Simulation summary

monoclinic Na₅PuO₆ (space group C2/m, monoclinic) was studied in r2SCAN meta-GGA, where its CV at 50 K equals 37 J/(mol K), its CV at 100 K equals 110 J/(mol K), its CV at 200 K equals 208 J/(mol K), its CV at 298 K equals 248 J/(mol K), its CV at 600 K equals 284 J/(mol K) and its CV at 1000 K equals 294 J/(mol K).
orthorhombic BaAg₂ScSe₄ (space group I222, orthorhombic) was studied in r2SCAN+rVV10, where its E_hull equals 117 meV/atom, its E_coh equals 4.13 eV/atom, its density of states at the Fermi level equals 0.27 per eV per atom, its bare electronic specific heat coefficient γ equals 5.20 mJ/(mol K²) and its mass density equals 5.60 g/cm^3.